crystal; space group; functional; net magnetic moment per f.u. [μB]
inverse spinel cobalt ferrite; Imma; r2SCAN+U; 3.00